HSE06 gives the barium hafnium titanium oxide Ba₄HfTi₃O₁₂ (space group I4mm) an optical dielectric constant of 4.82, a refractive index of 2.20, an optical birefringence of 0.055, a reflectance R (hν < Eg) of 0.140 and an electronic polarizability of 35.6 Å³ per formula unit. HSE06 predicts that an oxygen self-interstitial in H₃LiO₅S (space group Pna2₁) has a charge-state transition level (2-/1-) referenced to the VBM of 4.54 eV and a charge-state transition level (2-/1-) under the CBM of 3.15 eV.